Crystal & Symmetry & Theory & Result & experiment \\
\hline
ScZr2Au & P4mm, tetragonal & DFT-r2SCAN & energy above the hull (EAH) 93 meV/atom; crystal binding energy relative to isolated atoms 5.07 eV/atom; electronic density of states at the Fermi level N(E_F) 0.70 per eV per atom; bare Sommerfeld coefficient 6.60 mJ/(mol K²); theoretical density 8.13 g/cm³; formation energy with SOC -0.377 eV/atom & - \\
B2 nickel monoaluminide (NiAl) & - & PET-OMAD-S (machine-learned potential) & directionally averaged linear coefficient of thermal expansion (CTE) at 300 K 14.29 ×10⁻⁶ K⁻¹; mean Gruneisen parameter ⟨γ⟩ (300 K) 2.108; heat capacity at constant pressure (300 K) 45.96 J/(mol K); entropy at 298.15 K 52.84 J/(mol K) & linear thermal expansion coefficient = 15.1 10⁻⁶/K (B2 (CsCl type)), heat capacity = 10.984 cal/(mol K) (298 K), standard entropy = 12.93 cal/(mol K) (CsCl type, 298 K) \\
HfNb3Co8 & R3m & DFT-r2SCAN & energy above the hull (EAH) 42 meV/atom; crystal binding energy relative to isolated atoms 5.40 eV/atom; electronic density of states at the Fermi level N(E_F) 0.70 per eV per atom; bare Sommerfeld coefficient 19.9 mJ/(mol K²); theoretical density 9.78 g/cm³; formation energy with SOC -0.109 eV/atom & - \\
NbIrP & P-62m, hexagonal & PBEsol+DMFT & Sommerfeld coefficient γ 5.688 mJ/(mol K²) & - \\